{"compound": "CeCoGa", "space_group": "C2/m, No. 12", "system": "(001) face, outermost layer Ce, subsurface CoGa", "method": "r2SCAN", "WF [eV]": 2.51}
{"compound": "Sc2NiAs", "space_group": "Amm2, No. 38", "system": "(010) face, 7.3 Å thick film", "method": "r²SCAN+rVV10", "WF [eV]": 3.70}
{"compound": "CaCu3Ga2", "space_group": "Cmmm, No. 65", "system": "(100) face", "method": "r2SCAN", "WF [eV]": 3.89}
{"compound": "Pd5Pb3", "space_group": "P2/c, No. 13", "system": "(010) face", "method": "r2SCAN", "WF [eV]": 4.23}
{"compound": "Ti9O2N4", "space_group": "P-3c1, No. 165", "system": "(11-23) face, outermost layer half a plane of O2N4, subsurface 9 Ti", "method": "r2SCAN", "WF [eV]": 3.86}
{"compound": "Heusler Zr2TiAl", "system": "(100) face, outermost layer TiAl, subsurface 2 Zr", "method": "r2SCAN", "WF [eV]": 3.43}
{"compound": "MgYSc2Zn4", "space_group": "R-3m, No. 166", "system": "(10-10) face, 6.8 Å thick film", "method": "SG4", "WF [eV]": 3.38}
{"compound": "ZrNiSi", "space_group": "Pnma, No. 62", "system": "(201) face, treated as non-magnetic", "method": "r2SCAN", "WF [eV]": 3.75}
{"compound": "UNi8", "space_group": "I4/mmm, No. 139", "system": "(301) face, treated as non-magnetic", "method": "r2SCAN", "WF [eV]": 4.39}
{"compound": "Cr5B3", "space_group": "I4/mcm", "system": "(110) surface, ending in half a plane of Cr over Cr2B2", "measured": "Cr5B3 (I4/mcm): work function = 2.74 eV (298 K)", "method": "r2SCAN", "WF [eV]": 4.28}
{"compound": "Sr2PtGa3", "space_group": "P-6m2", "system": "(0001) surface, ending in Sr over PtGa", "method": "r2SCAN", "WF [eV]": 2.74}
{"compound": "SrSn4", "space_group": "Cmcm", "system": "(010) surface, ending in 2 Sn over Sr", "method": "r2SCAN", "WF [eV]": 4.14}